Computed values

r²SCAN predicts that barium magnesium tin antimonide (Ba₂Mg₄Sn₃Sb) (space group P4̄m2) has an unscreened plasma energy of the conduction electrons of 4.09 eV, a smallest eigenvalue of the unscreened plasma frequency tensor of 0.45 eV, a lowest plasmon frequency of 11.11 eV, an absorptance averaged over the solar spectrum in the opaque limit of 50 %, a fraction of daylight transmitted by a 10-nm-thick film of 21 % and a hyperbolic spectral bandwidth Δ(ħω) of 0.83 eV.

r²SCAN+rVV10 with HSE06 band edges predicts that a substitutional N impurity at the Se site in SiSeS (space group Cmmm) (remark: further charges may be stable) has an unpaired-spin count for q = 0 of 1 and an unpaired-spin count for q = -1 of 0.00.

r²SCAN+rVV10 gives thallium yttrium uranium telluride (Tl₃Y₃UTe₈) (space group R3̄m) a Bader partial charge averaged over Tl sites of 0.51 e, a Bader partial charge averaged over Y sites of 1.85 e, a Bader partial charge averaged over U sites of 1.79 e and a Bader partial charge averaged over Te sites of -1.11 e.

r²SCAN gives sodium indium sulfide (NaInS₂) (space group R3̄m) a phonon free energy Fph(50 K) of 33 meV/atom, a phonon free energy Fph(100 K) of 30 meV/atom, a phonon free energy Fph(200 K) of 12 meV/atom, a phonon free energy Fph(298 K) of -16 meV/atom, a phonon free energy Fph(600 K) of -145 meV/atom and a phonon free energy Fph(1000 K) of -375 meV/atom.

HISS predicts that a (112̄0)-oriented surface of GaAl₃P₂As₂ (space group P3m1) (5.9 Å film) has a calculated E_gap of 1.99 eV.

r²SCAN gives La₂AgCuO₂Te₂ (space group P4̄m2) a B/G of 4.13, a speed of longitudinal sound waves of 3.60 km/s, a shear-wave speed cs of 1.54 km/s, a Debye velocity of 1.74 km/s, a ΘD of 186 K and a theoretical minimum κL of 0.48 W/(m·K).

PBEsol+D3 gives Zn₄SeSTe₂ (space group C2) a calculated E_gap of 1.32 eV.

r²SCAN+rVV10 with HSE06 band edges predicts that a missing Te atom in BiTeI (space group P2₁/m) (in equilibrium with the phases into which the crystal would decompose) (remark: further charges may be stable) has a defect formation enthalpy with the Fermi energy at midgap of 1.16 eV.

Boltzmann equation in the hybrid HSE06 gives RuSeS (space group P213) (temperature: 300) a κl,avg (HSE06, T = 300 K) of 30.9 W/(m·K), a HSE06 Boltzmann-transport lattice thermal conductivity κl along the poorest-conducting direction at room temperature of 30.88 W/(m·K), a highest-to-lowest directional ratio of lattice thermal conductivity κl at room temperature obtained by solving the BTE with HSE06 of 1.00, a mean relative phonon linewidth at room temperature (BTE, HSE06) of 0.23 % and a HSE06 BTE fraction of phonon thermal conductivity arising from intermode tunneling at room temperature of 0.48 %.

r²SCAN predicts that the (001) surface of La2MoN4 (space group P21/c) (ending in LaN over N) has a surface energy γ of 1.07 J/m2.

r²SCAN gives V₃WRu₂ intermetallic (space group Cmmm) (remark: metallic, and in good metals electrons carry most of the heat) a B/G of 2.23, a speed of longitudinal sound waves of 6.28 km/s, a shear-wave speed cs of 3.33 km/s, a Debye velocity of 3.72 km/s, a ΘD of 463 K and a theoretical minimum κL of 1.3 W/(m·K).

r²SCAN+U gives strontium cobalt iridium oxide (SrCoIrO₆) (space group P312) a density of 6.14 g/cm^3.

PBEsol + spin-orbit coupling predicts that tetradymite-type Hf₂PTe₂ has a temperature coefficient of resistivity at room temperature of 0.36 % per K, an electrical resistivity at 77 K of 7.0 μΩ cm, a resistivity of a 8 nm nanowire along the most favorable of the three axes at room temperature of 47 μΩ cm, a current-weighted MFP at room temperature of 5.7 nm, a Drude relaxation time at room temperature of 9.0 fs and an electronic thermal conductivity κe at room temperature estimated using the Wiedemann-Franz law of 19 W/(m·K).

r²SCAN+rVV10 gives Si₀.₆₇Al₀.₃₃O₀.₉₇₆N₀.₅₇₃ glass (remark: a learned potential made the glass) a vibrational specific heat (harmonic, T = 500 K) of 0.978 J g⁻¹ K⁻¹ and a vibrational specific heat (harmonic, T = 600 K) of 1.04 J g⁻¹ K⁻¹.

r²SCAN+U predicts that Sr₂Ni(BO₃)₂ (space group C2/m) has a site-averaged Ni spin moment (incl. induced contributions) of 2 Bohr magnetons.

GGA-PBEsol predicts that KH₂PO₃S (space group Cm) (remark: doubtful) has a shortest H–X distance (X in the first shell) of 1.061 angstrom and a maximum first-shell bond length around hydrogen of 1.061 angstrom.